crystal  space group  system  theory  unpaired electrons (charge +2)  unpaired electrons (charge +1)  unpaired electrons (charge 0)
cadmium beryllium sulfide Cd₄BeS₅  I-4, #82  S self-interstitial  r2SCAN with HSE06 band edges  0.00  1  0.00